First-principles data

## Cu2AgAu9 (space group P4/mmm, #123)
r²SCAN results
interband ε2 at 3 eV: 8.1
interband ε2 at 5 eV: 4.5

## SrPt4Bi (space group F-43m, #216)
r²SCAN results
interband ε2 at 0.5 eV: 29
interband ε2 at 0.75 eV: 86
interband ε2 at 1 eV: 78
interband ε2 at 1.25 eV: 36
interband ε2 at 1.5 eV: 26
interband ε2 at 2 eV: 16